First-principles data

1. CaMgCd (P4/nmm): r2SCAN meta-GGA magnetic moment per formula unit 0.00 μB
2. Li₈Bi₂PdO₁₀ (C2/m): r2SCAN meta-GGA total magnetic moment 0.00 μB per formula unit
3. C₁₂N₈S₂ (C2/m): r²SCAN+D4 total magnetic moment 0.00 μB per formula unit
4. Ni₂Bi (Fd3̄m): TPSS (remark: another spin order may be lower) magnetic moment 0.74 μB/formula unit
5. ThInSn (I41/amd): GGA-PBE net magnetisation per formula unit 0.00 μB
6. VPd2Pt (P4/mmm): GGA-PBEsol (remark: other calculations of this phase find no net moment) magnetic moment 1.19 μB/formula unit
7. Cs₃RbCr₂O₈ (P3̄m1): r2SCAN meta-GGA total magnetic moment 0.00 μB per formula unit
8. Hf₄CuAl₄C₇ (R3̄m): r2SCAN meta-GGA magnetic moment per formula unit 0.00 μB
9. K₂MgTiS₄ (P2): r2SCAN meta-GGA net magnetic moment 0.00 μB per formula unit
10. PrRh₆P₄ (P6̄): r2SCAN meta-GGA (remark: 4f moments left out) total magnetic moment 0.00 μB/formula unit
11. CdCl2-type nickel dichloride: rev-vdW-DF2 (remark: in its own antiferromagnetic order) magnetic moment 0.00 μB/formula unit
12. MnFe5Ga4 (Pmmm): r2SCAN meta-GGA net magnetisation per formula unit 0.00 μB